Simulation summary

- Ca4O3F2 (space group C2/m), electrons: HSE06 + spin-orbit coupling maximum power factor divided by relaxation time at room temperature with a Seebeck coefficient magnitude of at least 100 μV/K 3.1 ×10¹⁰ W/(m K² s), maximum power factor divided by relaxation time at 600 K with a Seebeck coefficient magnitude of at least 100 μV/K 8.8 ×10¹⁰ W/(m K² s), maximum power factor divided by relaxation time at 900 K with a Seebeck coefficient magnitude of at least 100 μV/K 21 ×10¹⁰ W/(m K² s)
- La2O2(O2) (space group C2/m), electrons: HSE06 + spin-orbit coupling maximum power factor divided by relaxation time at room temperature with a Seebeck coefficient magnitude of at least 100 μV/K 8.7 ×10¹⁰ W/(m K² s)
- Sr2ScInS5 (space group Cmc21), hole carriers: r2SCAN + spin-orbit coupling maximum power factor divided by relaxation time at room temperature 4.7 ×10¹⁰ W/(m K² s), maximum power factor divided by relaxation time at 600 K 12 ×10¹⁰ W/(m K² s), maximum power factor divided by relaxation time at 900 K 20 ×10¹⁰ W/(m K² s)
- RbBe2P3O10 (space group C2/c), hole carriers: r2SCAN + spin-orbit coupling (remark: The holes are so heavy that they may hop rather than move in bands, which the calculation assumes) maximum power factor divided by relaxation time at room temperature 3.0 ×10¹⁰ W/(m K² s), maximum power factor divided by relaxation time at 600 K 1.9 ×10¹⁰ W/(m K² s), maximum power factor divided by relaxation time at 900 K 1.5 ×10¹⁰ W/(m K² s)
- PtP2O7 (space group P21/c), free carriers (electrons): r2SCAN + spin-orbit coupling maximum power factor divided by relaxation time at room temperature with a Seebeck coefficient magnitude of at least 100 μV/K 8.7 ×10¹⁰ W/(m K² s)
- MgHfNi2Bi2 (space group I-42d), hole carriers: r2SCAN + spin-orbit coupling (remark: The undoped crystal's own electrons and holes change the coefficient by 10 μV/K or more up to 10¹⁸ per cm³ at 300 K, up to 10¹⁹ at 600 K and up to 10²⁰ at 900 K, and the second set's often at heavier doping and lower temperature too. Those values hang on the gap, and on giving electrons and holes the same relaxation time. HSE06 gives these bands a gap of 0.26 eV) maximum power factor divided by relaxation time at room temperature 5.6 ×10¹⁰ W/(m K² s), maximum power factor divided by relaxation time at 600 K 19 ×10¹⁰ W/(m K² s), maximum power factor divided by relaxation time at 900 K 40 ×10¹⁰ W/(m K² s)
- ZnBeSe2 (space group I-42d), electrons: r2SCAN + spin-orbit coupling maximum power factor divided by relaxation time at room temperature 8.2 ×10¹⁰ W/(m K² s), maximum power factor divided by relaxation time at 600 K 30 ×10¹⁰ W/(m K² s), maximum power factor divided by relaxation time at 900 K 64 ×10¹⁰ W/(m K² s)
- Ba2GaGeN (space group P21/m), hole carriers: HSE06 + spin-orbit coupling maximum power factor divided by relaxation time at room temperature 14 ×10¹⁰ W/(m K² s), maximum power factor divided by relaxation time at 600 K 28 ×10¹⁰ W/(m K² s), maximum power factor divided by relaxation time at 900 K 42 ×10¹⁰ W/(m K² s)